Simulation summary

Crystal & Symmetry & Theory & Remark & Result \\
\hline
Sr4RhAu & P4/mmm & r2SCAN & - & unscreened Drude plasma energy 1.77 eV; minimum unscreened ħω_p over polarizations 1.64 eV; lowest plasmon energy ħω_pl 7.92 eV; Q$_{LSP}$ (−ε′/ε″) at 633 nm 0.68; percentage of solar radiation absorbed by an opaque slab 42 %; light transmittance τ$_{v}$ of a 10 nm layer 39 % \\
(210) NbIrCu surface & Pnma & r2SCAN & - & WF 4.84 eV \\
monoclinic K3CeF7 & Cm & r2SCAN & - & E$_{f}$ -3.52 eV per atom \\
NiSe$_{4}$ & P1 & r²SCAN+rVV10 & the magnetic order is undecided & maximum local magnetic moment 0.24 μ_B; magnetisation μ$_{0M}$ 0.02 T; Fermi-level spin polarization magnitude 43 %; energy gain of the FM state over the most stable alternative spin configuration 2 meV per magnetic atom \\
Rb$_{2}$TiW$_{3}$O$_{12}$ & R$\bar{3}$m & DD-RSH-CAM with spin-orbit coupling & - & computed smallest vertical gap relative to the band gap E$_{g}$, both from DD-RSH-CAM 0.08 eV \\
Zn5O4S & I-4 & r2SCAN & - & cell volume per atom 13.0 A^3/atom \\
Li$_{2}$C$_{2}$ (lithium carbide) & Immm & r2SCAN & - & Li a-axis RMS displacement at 298 K 0.131 Å; rms displacement of Li along the b axis at 298 K 0.116 Å; rms displacement of Li along c at 298 K 0.114 Å; C a-axis RMS displacement at 298 K 0.109 Å; rms displacement of C along the b axis at 298 K 0.093 Å; rms displacement of C along c at 298 K 0.118 Å \\
Nb$_{3}$Mn$_{8}$Rh & P3m1 & r2SCAN & - & cell volume per atom 14.4 A^3/atom \\
K$_{3}$Y$_{3}$RhO$_{8}$ & R$\bar{3}$m & r2SCAN & - & magnetic moment 0.00 Bohr magnetons per atom \\
Ba3Al2O5Cl2 & I213 & r2SCAN & - & hull distance 0.0 meV per atom; cohesive energy of the solid 5.70 eV per atom; density 4.42 g cm⁻³ \\
Sr$_{3}$Mn$_{2}$ZrO$_{9}$ & P$\bar{3}$m1 & r²SCAN+U & - & average Bader volume per Sr atom 15.5 Å^3; average Bader volume per Mn atom 6.5 Å^3; average Bader volume per Zr atom 9.5 Å^3; average Bader volume per O atom 12.2 Å^3 \\
Zn$_{2}$Ga$_{2}$O$_{5}$ & C222$_{1}$ & r2SCAN & - & magnetic moment 0.00 Bohr magnetons per atom \\